Computed values

wurtzite GeC; AM05; unit cell volume (Z = 2) 48.37 Å³; volume per atom 12.09 Å³
Ir2PdPtO8 in Immm; vdW-DF; volume of the conventional unit cell (24 atoms) 276.2 Å³; volume per atom 11.51 Å³
Mg6AuSn2 in Immm; DFT (r2SCAN); volume of the unit cell 441.5 Å³; number of formula units Z 2
LaSnSbO6 in P312; DFT (r2SCAN); conventional cell volume (9 atoms) 128.7 Å³; volume per atom 14.30 Å³